HSE06 hybrid DFT gives CaMg2P2 [P-3m1] a magnetic moment of 0.00 μ_B/atom. r2SCAN+rVV10 predicts that the Bi_{Se} defect in VWS3Se [P3m1, #156] (sublattice concentration 1/4) (remark: doubtful) has a D(E) averaged from about 0.4 eV below to about 0.4 eV above EF of 0.392 states/eV per atom, a near-EF spin polarization of -25.68 % and a total magnetization of the cell of 2.255 μ_B.